First-principles data

NaCl-type GaN; GGA-PBE; cell volume: 78.92 Å³; number of formula units Z: 4
MoPdTi2 [P4/mmm]; GGA-PBEsol; conventional cell volume (Z = 1): 61.00 Å³
BaCu4P2 [R-3m]; PET-OMat-S (machine-learned potential); unit cell volume (hexagonal axes): 353.1 Å³; number of formula units Z: 3
ordered GeS0.5Se0.5 [R-3m]; PET-MAD-S 1.6 (machine-learned potential); unit-cell volume (hexagonal axes): 253.8 Å³; number of atoms in the cell: 12
F48P16PbPd3 [I-4m2]; r2SCAN+rVV10; unit cell volume: 2429 Å³; number of atoms in the cell: 136
Ge3Se2Sn3Te4 [Cm]; optPBE-vdW; conventional cell volume: 722.4 Å³; number of atoms in the cell: 24
Al2As3B2Sb [Cm]; HSE; unit cell volume (Z = 2): 308.7 Å³
As2BaPd [Cmcm]; r2SCAN+rVV10; volume of the conventional unit cell (Z = 4): 372.2 Å³
Ti5NbIn6 [Immm]; r²SCAN; cell volume V (Z = 2): 460.3 Å³; volume per atom: 19.18 Å³
Al2Zr [P6/mmm]; HISS+SOC; cell volume V (Z = 1): 53.27 Å³
B2 IrLu [Pm-3m]; LAK; volume of the conventional unit cell: 38.46 Å³; number of formula units Z: 1
LaRuSi [P4/nmm]; r2SCAN+rVV10; unit cell volume: 127.5 Å³; number of formula units Z: 2